DFT results

[r2SCAN+rVV10] Mn₂GeSe₄ in I4̄2m, at 600 kelvin: 50% thermal conductivity accumulation frequency = 32 cm-1, 90% thermal conductivity accumulation frequency = 80 cm-1
[DFT (r2SCAN)] HfLa₂Se₅ in Pnma, at 300 kelvin: 50% thermal conductivity accumulation frequency = 37 cm-1, 90% thermal conductivity accumulation frequency = 111 cm-1